With r2SCAN with HSE06's opening, we obtain for an a-SiO2/largely crystalline HfO2 stack with a dipole layer of 50% Al/50% W oxide (remark: a learned potential made the glass) a theoretical slab gap of 4.000 eV.